Computed values

Q: What does r2SCAN+rVV10 give for C12H12Br2CuN2 [C2/c]?
A: The effective density of states at the valence band edge at 300 K is 6.6e+20 per cm³, the spacing between the uppermost valence band and the next one of like spin is 0.00 eV and the energy separation between the spin-up and spin-down valence-band maxima is 0.01 eV.